Fe3Ge (space group Pm-3m) was studied in DFT (PBE), where its density equals 8.29 g/cm³, its energy above competing phases equals 5 meV/atom, its cohesive energy equals 4.71 eV/atom and its states at Fermi level equals 0.71 per eV per atom. Br1 Cl4 Hf1 (space group P-1, triclinic) was studied in optB86b-vdW, where its density equals 3.80 g/cm³. Ba1 Pb3 S4 (space group R3m, rhombohedral) was studied in r2SCAN+rVV10, where its density equals 6.48 g/cm³ and its cohesive energy equals 4.08 eV/atom. Co1 P1 Re1 (space group Pnma, orthorhombic) was studied in r2SCAN+rVV10, where its density equals 13.13 g/cm³, its energy above competing phases equals 74 meV/atom, its cohesive energy equals 5.83 eV/atom and its states at Fermi level equals 0.36 per eV per atom. Within r2SCAN+rVV10, Cu4 Te4 Zr1 (space group P-43m, cubic) is found to have a density of 6.43 g/cm³, an energy above competing phases of 75 meV/atom and a cohesive energy of 3.96 eV/atom. Within r2SCAN meta-GGA, SrSiF6 (strontium silicofluoride) (space group Fm-3m, cubic) is found to have a density of 2.77 g/cm³, an energy above competing phases of 42 meV/atom and a cohesive energy of 5.23 eV/atom. DyS2 (dysprosium disulfide) (space group P4/nmm, tetragonal) was studied in r2SCAN meta-GGA, where its density equals 6.40 g/cm³, its energy above competing phases equals 80 meV/atom and its states at Fermi level equals 0.13 per eV per atom. When DyS2 (tetragonal) is measured, the density is 6.48 g/cm³. Be1 Fe1 Si1 (space group P4/nmm, tetragonal) was studied in r2SCAN meta-GGA, where its density equals 5.20 g/cm³ and its cohesive energy equals 4.49 eV/atom. Experiment gives Be1 Fe1 Si1 (Γ) a density of 5.13 g/cm³.